CuBSeS (I212121), holes; r²SCAN + SOC; highest power factor over relaxation time (300 K) 25 ×10¹⁰ W/(m K² s); highest power factor over relaxation time (600 K) 51 ×10¹⁰ W/(m K² s); highest power factor over relaxation time (900 K) 62 ×10¹⁰ W/(m K² s)
Ag3 Ta1 Te4 (P4̄3m), electron carriers; HSE06 + SOC; highest power factor over relaxation time (300 K) 14 ×10¹⁰ W/(m K² s); highest power factor over relaxation time (600 K) 24 ×10¹⁰ W/(m K² s); highest power factor over relaxation time (900 K) 28 ×10¹⁰ W/(m K² s)
calcium pentafluoroaluminate (P2₁/c), electron carriers; HSE06 + SOC; highest power factor over relaxation time (300 K) 3.1 ×10¹⁰ W/(m K² s); highest power factor over relaxation time (600 K) 8.9 ×10¹⁰ W/(m K² s); highest power factor over relaxation time (900 K) 17 ×10¹⁰ W/(m K² s)
monazite-type yttrium orthophosphate, positive charge carriers (holes); HSE06 + SOC (remark: The holes are so heavy that they may hop rather than move in bands, which the calculation assumes); highest power factor over relaxation time (300 K) 11 ×10¹⁰ W/(m K² s); highest power factor over relaxation time (600 K) 15 ×10¹⁰ W/(m K² s); highest power factor over relaxation time (900 K) 15 ×10¹⁰ W/(m K² s)